crystal & symmetry & case & method & result \\
\hline
Ba2Ti3O8 & C2/m & (100) surface, ending in Ba over O & r2SCAN & outward displacement of the outermost Ba atoms relative to the slab centre -0.26 angstrom \\
orthorhombic H$_{4}$Na$_{3}$Pd & Pmn2$_{1}$, orthorhombic & - & r2SCAN & interband part of Im ε(ω) at a photon energy of 0.5 eV 0.58; interband part of Im ε(ω) at a photon energy of 0.75 eV 0.37; interband part of Im ε(ω) at a photon energy of 1 eV 0.72; interband part of Im ε(ω) at a photon energy of 1.25 eV 3.1; interband part of Im ε(ω) at a photon energy of 1.5 eV 6.6; interband part of Im ε(ω) at a photon energy of 2 eV 3.9 \\
rhombohedral BiS$_{2}$Sc(0001) surface & R-3m, rhombohedral & Bi termination above S and, on the other side, S termination above Sc & r2SCAN & average surface energy 0.76 J/m2; half the trace of the mean surface stress tensor (tensile positive) 0.4 N/m \\
trigonal Ba$_{3}$MnO$_{9}$Pu$_{2}$ & P-3m1, trigonal & - & r2SCAN+U & conduction-band effective mass 31.00 m0 \\
orthorhombic BCHf$_{2}$ & Amm2, orthorhombic & - & N12 & enthalpy of formation -0.61 eV per atom \\
monoclinic silver fluorosilicate (Ag$_{2}$SiF$_{6}$) & C2/m, monoclinic & - & HSE06 & computed E$_{g}$ 4.57 eV \\
orthorhombic Co$_{7}$Ni$_{3}$ & Amm2, orthorhombic & - & r2SCAN & spin polarization of the current (negative for minority spin) 62 %; lowest Drude plasma frequency in any crystal direction 6.47 eV; max. eigenvalue of the ω$_{p}$ tensor 6.69 eV; resistivity–mean free path product 7.7 10⁻¹⁶ Ω m²; ρ$_{0λ}$ along the optimal transport axis 7.1 10⁻¹⁶ Ω m²; worst-axis ρλ product 9.1 10⁻¹⁶ Ω m² \\
monoclinic Au$_{2}$Ca$_{2}$In$_{3}$Mg & Cm, monoclinic & - & r2SCAN & spectral extent of optical hyperbolicity 0.00 eV; interband ε$_{2}$ averaged over 800–2500 nm 31 \\
orthorhombic ordered Mg$_{2.5}$Zn$_{0.5}$Au & Pbam, orthorhombic & - & r2SCAN & enthalpy of formation -0.37 eV per atom \\
Pd7Cu2 & C2/m & - & r2SCAN & Cu-site V$_{zz}$ 0.30 ×10²¹ V/m²; EFG asymmetry parameter η at the Cu site 0.44; magnitude of e²qQ/h at the Cu site 1.61 MHz; highest Cu NQR frequency 0.833 MHz \\
tetragonal CuGa$_{2}$LaPt & P4/nmm, tetragonal & - & r2SCAN & number of electrons in occupied 5d states per La atom 2.2; band center ε_5d − E$_{F}$ of occupied La states -2.56 eV; number of electrons in occupied 4f states per La atom 0.2; band center ε_4f − E$_{F}$ of occupied La states -1.93 eV; number of electrons in occupied 5d states per Pt atom 8.9; band center ε_5d − E$_{F}$ of occupied Pt states -3.74 eV \\
monoclinic P$_{4}$Sn$_{3}$ & C2/m, monoclinic & - & HSE06 & computed E$_{g}$ (with SOC) 0.00 eV \\
tetragonal CoCuNi$_{2}$ & P4/mmm, tetragonal & - & PBEsol & longitudinal sound velocity v$_{l}$ (polycrystalline) 6.100 km s⁻¹; speed of sound (shear waves, polycrystal) 3.281 km s⁻¹; Θ$_{D}$ (elastic) 496.5 K \\
tetragonal Co$_{5}$Si & P4/mmm, tetragonal & - & r2SCAN & magnetization M 1.28 μB per atom \\
rhombohedral Be$_{2}$F$_{8}$PbRb$_{2}$ & R-3m, rhombohedral & - & r2SCAN & number of electrons in occupied 2p states per F atom 5.7; occupied F 2p band center relative to the valence band maximum -1.96 eV \\
triclinic Ga$_{3}$I$_{4}$InSe$_{4}$ & P1, triclinic & - & rVV10 & B$_{0}$ 18 GPa \\